First-principles data

DFT (r2SCAN) gives SrZrSi2O7 (P21/c) an rms vibrational amplitude of Sr in the a direction at 298 K of 0.085 Å, a root-mean-square displacement of strontium atoms along b at 298 K of 0.093 Å, an rms displacement of Sr along c at 298 K of 0.091 Å, an rms vibrational amplitude of Zr in the a direction at 298 K of 0.063 Å, a root-mean-square displacement of zirconium atoms along b at 298 K of 0.064 Å and an rms displacement of Zr along c at 298 K of 0.063 Å.
DFT (r2SCAN) predicts that Ba2NdO6Ru (C2/m) has an rms vibrational amplitude of Ru in the a direction at 298 K of 0.057 Å, a root-mean-square displacement of ruthenium atoms along b at 298 K of 0.055 Å, an rms displacement of Ru along c at 298 K of 0.055 Å, an rms vibrational amplitude of O in the a direction at 298 K of 0.107 Å, a root-mean-square displacement of oxygen atoms along b at 298 K of 0.112 Å and an rms displacement of O along c at 298 K of 0.105 Å.
DFT (r2SCAN) predicts that clinohedrite (CaZnSiO4·H2O) has an rms vibrational amplitude of H in the a direction at 298 K of 0.139 Å, a root-mean-square displacement of hydrogen atoms along b at 298 K of 0.147 Å, an rms displacement of H along c at 298 K of 0.153 Å, an rms vibrational amplitude of Si in the a direction at 298 K of 0.069 Å, a root-mean-square displacement of silicon atoms along b at 298 K of 0.071 Å and an rms displacement of Si along c at 298 K of 0.069 Å.
DFT (r2SCAN) predicts that K2Al(SO4)F3 (Pbcn) has an rms vibrational amplitude of F in the a direction at 298 K of 0.116 Å, a root-mean-square displacement of fluorine atoms along b at 298 K of 0.123 Å and an rms displacement of F along c at 298 K of 0.113 Å.
r2SCAN+rVV10 predicts that C4H6O6Zn (P2_1/c) has an rms vibrational amplitude of Zn in the a direction at 298 K of 0.116 Å, a root-mean-square displacement of zinc atoms along b at 298 K of 0.126 Å, an rms displacement of Zn along c at 298 K of 0.083 Å, an rms vibrational amplitude of H in the a direction at 298 K of 0.204 Å, a root-mean-square displacement of hydrogen atoms along b at 298 K of 0.161 Å and an rms displacement of H along c at 298 K of 0.137 Å.
DFT (r2SCAN) gives FKO6Te3 (R-3) an rms displacement of K along c at 298 K of 0.145 Å, a root mean square atomic displacement (K, ⊥ c, 298 K) of 0.156 Å, an rms displacement of Te along c at 298 K of 0.125 Å, a root mean square atomic displacement (Te, ⊥ c, 298 K) of 0.100 Å, an rms displacement of O along c at 298 K of 0.154 Å and a root mean square atomic displacement (O, ⊥ c, 298 K) of 0.130 Å.
DFT (r2SCAN) gives AsMnRh (P-62m) an rms displacement of Mn along c at 298 K of 0.087 Å, a root mean square atomic displacement (Mn, ⊥ c, 298 K) of 0.101 Å, an rms displacement of Rh along c at 298 K of 0.097 Å, a root mean square atomic displacement (Rh, ⊥ c, 298 K) of 0.076 Å, an rms displacement of As along c at 298 K of 0.081 Å and a root mean square atomic displacement (As, ⊥ c, 298 K) of 0.077 Å.
r2SCAN+rVV10 predicts that Ba2IP7 (P2_1/m) has an rms vibrational amplitude of Ba in the a direction at 298 K of 0.116 Å, a root-mean-square displacement of barium atoms along b at 298 K of 0.121 Å, an rms displacement of Ba along c at 298 K of 0.114 Å, an rms vibrational amplitude of P in the a direction at 298 K of 0.113 Å, a root-mean-square displacement of phosphorus atoms along b at 298 K of 0.122 Å and an rms displacement of P along c at 298 K of 0.112 Å.